Simulation summary

Formula	Space group	Theory	Result
SmPd5Ag4	P-4m2, no. 115	DFT-r2SCAN	conventional cell volume 339.0 Å³; number of formula units Z 2
Tb3Ga8	Immm, no. 71	DFT-r2SCAN	conventional cell volume 436.9 Å³; number of atoms in the cell 22